Formula  Space group  Case  Functional  Mean width of the phonons, as a share of their frequency, in r2SCAN at 300 K [%]  Share of the lattice thermal conductivity that is tunnelling between modes at 300 K by the Boltzmann equation in r2SCAN [%]
CdMnS₂  P3m1  temperature: 300  Boltzmann equation in r²SCAN  1.5  0.98